First-principles data

Q: What does r²SCAN give for ScZn3 (Pnma)?
A: The colour CIELAB (L*) is 81, the colour CIELAB (a*) is -2, the colour CIELAB (b*) is 6 and the colour CIELAB (C*) is 6.

Q: What does r²SCAN give for La3NS3 (Pnma) (at 300 K)?
A: The cubic forces at classical thermal displacements percent of harmonic is 15, the four phonon percent of heat carrying phonons scattering is 5 and the tunnelling percent of conductivity is 8.

Q: What does r²SCAN give for RbLi7Si2O8 (C2/m)?
A: The shear modulus is 41.9 GPa, the Young's modulus is 105 GPa, the Poisson ratio is 0.25, the density is 2.77 g/cm³, the hydrostatic bulk modulus is 69.2 GPa and the universal anisotropy index is 0.15.

Q: What does r²SCAN+rVV10 with HSE06 band edges give for a Sb-on-Al antisite defect in GaAlSb2 (I-42d) (remark: further charges may be stable)?
A: The unpaired electrons (charge +2) is 0.00, the unpaired electrons (charge +1) is 1, the unpaired electrons (charge 0) is 0.00 and the unpaired electrons (charge -2) is 0.00.

Q: What does r²SCAN give for Ni5PtZn2 (Cmmm)?
A: The shear modulus is 74.2 GPa, the Young's modulus is 198 GPa, the Poisson ratio is 0.33, the density is 10.9 g/cm³, the hydrostatic bulk modulus is 197 GPa and the universal anisotropy index is 1.5.

Q: What does mBEEF give for CrCo3Ni (Cm) (remark: doubtful: it includes the strain energy of another functional's geometry)?
A: The formation energy is 0.14 eV per atom.

Q: What does r²SCAN give for the (103) surface of Ba2Mn2OSe2F2 (I4/mmm) (ending in MnO over Se and, on the other side, ending in Se over F)?
A: The mean surface energy is 0.58 J/m² and the mean tensile surface stress averaged over directions is 1.1 N/m.

Q: What does r²SCAN give for YPt4Au8 (I4/mmm)?
A: The resistivity times mean free path along worst axis is 20.5 ×10⁻¹⁶ Ω m².